## trigonal CsNb18C9O6 (space group P-31m)
r2SCAN results
volume of the conventional unit cell: 503.9 Å³
number of atoms in the cell: 34

## α-GeTe (space group R3m)
PBEsol results
unit cell volume (hexagonal axes): 156.9 Å³
number of formula units Z: 3

## cubic PdGa2 (space group Fm-3m)
r2SCAN results
volume of the conventional unit cell (12 atoms): 207.5 Å³

## beta-CrPO4 (space group Cmcm)
r2SCAN results
remark: not the ground state
unit-cell volume (24 atoms): 247.0 Å³

## tetragonal MgGeAs2 (space group P-4m2)
r2SCAN results
cell volume (4 atoms): 98.37 Å³

## tetragonal Ag4Ni4Bi (space group I4/mmm)
PET-OMat-S (machine-learned potential) results
unit cell volume: 283.1 Å³
number of atoms in the cell: 18

## rock-salt ScN (space group Fm-3m)
PW91 results
volume of the unit cell: 91.91 Å³
number of atoms in the cell: 8

## monoclinic ordered Fe5Sn0.5Si0.5 (space group C2/m)
MACE-MPA-0 (machine-learned potential) results
conventional cell volume (24 atoms): 295.4 Å³

## orthorhombic Hf3Rh6Zn2Ga (space group Immm)
HSE12 results
cell volume V (24 atoms): 362.4 Å³

## rhombohedral NaScO2 (space group R3m)
r2SCAN results
cell volume (hexagonal axes): 143.1 Å³
number of formula units Z: 3

## tetragonal RbAgBr3 (space group I4/m)
PBEsol results
cell volume: 600.3 Å³
number of atoms in the cell: 20
volume per atom: 30.01 Å³

## rhombohedral ScAlN2 (space group R3m)
PET-MAD-S 1.6 (machine-learned potential) results
unit cell volume (hexagonal axes): 148.9 Å³
number of formula units Z: 3
volume per atom: 12.41 Å³